DFT results

tetragonal RuPtAl₂ (space group P4/mmm) / vdW-DF-cx / volume 13.6 Å³/atom
trigonal Mo₂CrNbN₄ (space group P3̄m1) / HSE06 (remark: without LO-TO splitting) / highest zone-center phonon frequency 640 cm-1
cubic Ag(100) on tetragonal Hf₂Ge(211), lattice match 2 / r2SCAN+rVV10 / work of separation 2.46 J/m² / shortest distance across 2.44 Å / contact potential 0.0230 eV
CdPdF4 (space group I4/mcm) / r2SCAN with spin–orbit coupling / valence spin splitting 0.00 meV / valence spin splitting coefficient α 0.00 eV Å / conduction spin splitting 0.00 meV / conduction spin splitting coefficient α 0.00 eV Å